crystal & symmetry & method & Fermi-level density of states [per eV per atom] \\
\hline
ScHf2Cu4Ge4 & Immm & DFT-r2SCAN & 0.30 \\
La4YMg5 intermetallic & P4/mmm & DFT-r2SCAN & 1.00 \\